With r2SCAN+rVV10, we obtain for C5H5BBrF4N (C2/c) a mass per unit volume of 2.08 g/cm^3. With PET-OMat-S (machine-learned potential), we obtain for CuHfNb2 (P4/mmm) (remark: without LO-TO splitting) a highest-frequency Γ mode without LO–TO splitting of 199 cm⁻¹. Calculations on Zn3ScGaO6 (R3m) (at 300 K) with r²SCAN yield an intragranular κ_lat along the a axis (grain size 100 nm) of 14 W/m-K, a lattice thermal conductivity κL of an individual 100 nm crystallite along the b axis of 14 W/m-K and a phonon thermal conductivity in the c direction inside one 100 nm grain of 4.0 W/m-K. Calculations on Al2Co3Zn (P4/mmm) with HSE yield a ΔEf of -0.22 eV atom⁻¹. Calculations on LaYO2(CN2) (P3m1) with r²SCAN yield a bulk modulus K of 115 GPa. With r²SCAN, we obtain for CuGeLa (I4_1md) an intraband plasma frequency of 1.88 eV, an rms Fermi velocity ⟨v_F²⟩^(1/2) of 1.99 ×10⁵ m/s, a ρ0λ product of 31.6 ×10⁻¹⁶ Ω m², a smallest principal plasma frequency of 1.88 eV, a largest intraband plasma frequency of 1.89 eV and a best-axis ρλ of 30.2 ×10⁻¹⁶ Ω m². Calculations on La4N2S2Se (C2/m) with r2SCAN+rVV10 yield an EFG Vzz (N) of -1.06 ×10²¹ V/m², a nitrogen electric field gradient (EFG) asymmetry parameter of 0.68, a magnitude of CQ(N) of 0.525 MHz, a highest nuclear quadrupole resonance frequency of nitrogen of 0.483 MHz, an EFG Vzz (Se) of 3.03 ×10²¹ V/m² and a selenium electric field gradient (EFG) asymmetry parameter of 0.80. With r²SCAN, we obtain for Ba3NTe (P6_3/mmc) a bulk modulus K of 27 GPa.